Computed values

Formula & Symmetry & Functional & Result \\
\hline
CrAsO4 (chromium arsenate) & Imma & r2SCAN+U shifted to the HSE06 gap & refractive index at 589 nm for light polarized along a 1.82; refractive index at 589 nm for light polarized along b 1.91; index of refraction along c at a wavelength of 589 nm 1.89 \\
CdPb2O2I2 & C2/m & r2SCAN+rVV10 shifted to the HSE06 gap & principal index of refraction at λ = 589 nm with vibration direction 47° from c 2.44; refractive index at 589 nm for light polarized along b 2.54; index of refraction at 589 nm along a principal axis tilted 14° from a 2.62 \\
Al2GaLi3O6 & C2/m & r2SCAN shifted to the HSE06 gap & RI (λ = 589 nm, ⊥ ab plane) 1.71; refractive index at 589 nm for light polarized along a 1.75; refractive index at 589 nm for light polarized along b 1.75 \\
C14H10O4S2 & C2/c & r2SCAN+rVV10 shifted to the HSE06 gap & principal index of refraction at λ = 589 nm with vibration direction 25° from c 1.82; refractive index at 589 nm for light polarized along b 1.89; index of refraction at 589 nm along a principal axis tilted 23° from a 2.15 \\
AuCs3H4 & Imm2 & r2SCAN+rVV10 shifted to the HSE06 gap & refractive index at 589 nm for light polarized along a 2.39; refractive index at 589 nm for light polarized along b 2.17; index of refraction along c at a wavelength of 589 nm 2.38 \\
Cd2RhNpO8 & Cmmm & r2SCAN shifted to the HSE06 gap & refractive index at 589 nm for light polarized along a 3.52; refractive index at 589 nm for light polarized along b 2.37; index of refraction along c at a wavelength of 589 nm 2.97 \\
Mo3Te4Se2 & P3m1 & r2SCAN+rVV10 shifted to the HSE06 gap & index of refraction at 589 nm for light polarized perpendicular to the c-axis 4.97; index of refraction along c at a wavelength of 589 nm 3.86 \\
C14H11N2O11Tb & P-1 & r2SCAN+rVV10 shifted to the HSE06 gap & principal index of refraction at λ = 589 nm with vibration direction 23° from c 1.56; index of refraction at 589 nm along a principal axis tilted 22° from a 1.93; n(589 nm) at 30° from the b axis 2.03 \\
Mn2CuLiO6 & Cm & r2SCAN+U shifted to the HSE06 gap & refractive index at 589 nm nearly normal to the ab plane 2.03; n(589 nm) at 29° from the b axis 2.94; index of refraction at 589 nm along a principal axis tilted 29° from a 3.04 \\
Cr2YNa3S6 & C2/m & r2SCAN shifted to the HSE06 gap & RI (λ = 589 nm, ⊥ ab plane) 2.42; refractive index at 589 nm for light polarized along b 2.71; refractive index at 589 nm for light polarized along a 2.71 \\
VIn3Mg2S8 & R-3m & r2SCAN shifted to the HSE06 gap & index of refraction at 589 nm for light polarized perpendicular to the c-axis 2.48; index of refraction along c at a wavelength of 589 nm 2.56 \\
C15H10O3 & Cc & r2SCAN+rVV10 shifted to the HSE06 gap & principal index of refraction at λ = 589 nm with vibration direction 46° from c 1.65; refractive index at 589 nm for light polarized along b 2.24; index of refraction at 589 nm along a principal axis tilted 40° from a 2.24 \\
IrHfYO6 & P-31c & r2SCAN shifted to the HSE06 gap & index of refraction at 589 nm for light polarized perpendicular to the c-axis 0.89; index of refraction along c at a wavelength of 589 nm 2.66 \\
Ru2ReN10H30Cl10 & C2/m & r2SCAN+rVV10 shifted to the HSE06 gap & refractive index at 589 nm for light polarized along b 1.79; principal index of refraction at λ = 589 nm with vibration direction 20° from c 1.80; index of refraction at 589 nm along a principal axis tilted 30° from a 1.86 \\
CuKSe & Cmcm & r2SCAN+rVV10 shifted to the HSE06 gap & refractive index at 589 nm for light polarized along a 1.90; refractive index at 589 nm for light polarized along b 2.25; index of refraction along c at a wavelength of 589 nm 2.78 \\
VPbTl2Cl6 & P-1 & r2SCAN+U+rVV10 shifted to the HSE06 gap & index of refraction at 589 nm along a principal axis tilted 35° from a 2.06; principal index of refraction at λ = 589 nm with vibration direction 56° from c 2.08; n(589 nm) at 53° from the b axis 2.10 \\